Computed values

compound & symmetry & theory & cell volume V (5 atoms) [Å³] & volume per atom [Å³] \\
\hline
Pt$_{2}$Al$_{3}$ & P$\bar{3}$m1, trigonal & PBEsol & 79.34 & 15.87 \\